## Ti2Mo2Rh [I4/mmm, No. 139]
DFT (r2SCAN) results
elastic constant (C11): 370 GPa
elastic constant (C12): 147 GPa
elastic constant (C13): 128 GPa
elastic constant (C33): 371 GPa
elastic constant (C44): 88.7 GPa
elastic constant (C66): 84.8 GPa